InEu₂ (#62); r²SCAN; net magnetic moment μ 0.0 μB per atom [measured: saturation moment per atom 4.8 μB (Co2Si type, 5 K)]
RhRuBa₂Ge₂ (#115), ε_[100] = -1%, uniaxial; HSE06; lowest optical-branch frequency at the BZ center (negative for an imaginary mode) 63.52 cm-1